First-principles data

With r2SCAN+U, we obtain for Sr3LaMn2O8 [No. 38] an E_above_hull of 0.0 meV/atom, an electronic density of states at the Fermi level N(EF) of 0.05 per eV per atom, a band value of the electronic specific heat coefficient of 1.5 mJ/(mol K²) and a density of 5.73 g/cm³.
With r²SCAN, we obtain for Ba4CaZn [P4/mmm] an E_above_hull of 16 meV/atom, a cohesive energy Ec of 2.02 eV/atom, an electronic density of states at the Fermi level N(EF) of 0.83 per eV per atom, a band value of the electronic specific heat coefficient of 11.76 mJ/(mol K²) and a density of 3.56 g/cm³.